Sc3MgGa12 in P4/mmm by r2SCAN -> ωp 6.07 eV, root mean square (RMS) electron velocity on the Fermi surface 7.67 ×10⁵ m/s, ρ0λ product 11.3 ×10⁻¹⁶ Ω m², smallest principal plasma frequency 5.77 eV, highest plasma frequency ωp in any direction 6.21 eV, resistivity scaling figure of merit ρλ for the best axis 11.0 ×10⁻¹⁶ Ω m²
InGaCrAlO6 in R3, magnetic moments in a 120° spiral by HISS -> total magnetic moment per atom 0.00 μB/atom
Ni2As in Fm-3m by MACE-MPA-0 (machine-learned potential) -> bulk modulus B0 153 GPa
(114)-oriented KNbN2 surface in I-42d by r2SCAN -> γ_surf 1.44 J/m²
NiRhAsO6 in P-31c by r2SCAN+U -> Vzz at the As nucleus 2.47 ×10²¹ V/m², asymmetry parameter of the electric field gradient at As 0.00, As quadrupolar coupling magnitude 18.6 MHz, frequency of the uppermost As NQR line 9.28 MHz, Vzz at the O nucleus -9.20 ×10²¹ V/m², asymmetry parameter of the electric field gradient at O 0.39
Ba2Mo3O10 in C2/m by r2SCAN+U -> B/G 1.88, longitudinal speed of sound 5.50 km/s, shear sound velocity 3.07 km/s, vm 3.41 km/s, Debye temperature θD 426 K, κ_min 1.1 W/(m K)
B2 LuPd by r2SCAN -> imaginary part of the interband dielectric function at 3 eV 4.8, imaginary part of the interband dielectric function at 5 eV 9.5
ordered Hg0.5Zn0.5O in R3m by r2SCAN -> mean atomic volume 14.2 Å^3/atom
VMoB2 in Amm2 by r2SCAN -> bulk modulus B0 307 GPa
ScMn6Ge6 in P6/mmm by r2SCAN -> theoretical E_gap 0.00 eV
LaEuRu4Si4 in P4/mmm by r2SCAN -> total magnetic moment per atom 0.69 μB/atom
BaAlCuAs2 in I-4m2 by OFR2 -> mean atomic volume 21.5 Å^3/atom
TaSeS in P2/m, lattice parameters set to PtSeS values by LDA -> theoretical E_gap 0.00 eV [observed: unstrained TaSeS (1T, P-3m1): band gap = 0 eV (a metal, no gap)]
Cr3Si-type Nb3Al by PBEsol+DMFT -> theoretical E_gap 0.00 eV [observed: band gap = 0 eV (a metal, no gap)]
Y5Au2Sb in I4/mcm by r2SCAN -> electronic DOS at the Fermi energy 0.83 per eV per atom
ZrRhCuSn in F-43m by MACE-MPA-0 (machine-learned potential) (remark: without LO-TO splitting) -> highest Γ-point phonon frequency 180 1/cm
FeNi3 in Pnma by r2SCAN -> total magnetic moment per atom 1.27 μB/atom [observed: FeNi3 (Cu3Au type, Pm-3m): saturation moment per atom = 1.2 μB (ordered, approximate)]
La4Sb2N2Se in C2/m by r2SCAN+rVV10 -> mean Bader charge on lanthanum atoms 1.74 e, mean Bader charge on antimony atoms -1.14 e, mean Bader charge on nitrogen atoms -1.67 e, mean Bader charge on selenium atoms -1.35 e
Pb2ZrTiO6 in Cm, (010) in-plane biaxial strain of -1.5% by HISS -> lowest q = 0 optical phonon frequency ν_opt (minus sign if imaginary) 32.98 1/cm
La2Pt3Cu in Fmmm by r2SCAN -> La 5d partial density of states at the Fermi level per eV per La atom 0.61, La 4f partial density of states at the Fermi level per eV per La atom 0.067, Pt 5d partial density of states at the Fermi level per eV per Pt atom 0.45, Cu 3d partial density of states at the Fermi level per eV per Cu atom 0.14
CuCr(PO4)2 in P2_1/m by r2SCAN+U -> elastic constant C11 165 GPa, elastic constant C12 24.2 GPa, elastic constant C13 55.4 GPa, elastic constant C22 170 GPa, elastic constant C23 22.7 GPa, elastic constant C33 174 GPa
LaCuPO in P4/nmm by r2SCAN -> elastic constant C11 194 GPa, elastic constant C12 48.0 GPa, elastic constant C13 65.0 GPa, elastic constant C33 107 GPa, elastic constant C44 48.7 GPa, elastic constant C66 52.1 GPa
BaZn3V2O8(OH)2 in R-3m by r2SCAN -> Vzz at the Ba nucleus -17.3 ×10²¹ V/m², asymmetry parameter of the electric field gradient at Ba 0.00, Ba quadrupolar coupling magnitude 98.8 MHz, frequency of the uppermost Ba NQR line 49.4 MHz, Vzz at the Zn nucleus -8.68 ×10²¹ V/m², asymmetry parameter of the electric field gradient at Zn 0.22
Mo3Rh2Cu3 in Amm2 by AM05 (remark: doubtful: it includes the strain energy of another functional's geometry) -> formation energy 0.17 eV per atom